DFT results

With r²SCAN, we obtain for H-phase AlTi2N (plane: (0 0 1), along: 1 0 0) a peak shear stress of the perfect crystal on (001) along the a axis of 14.5 GPa and a shear strain γ at the maximum of the stress–strain curve of 15 %.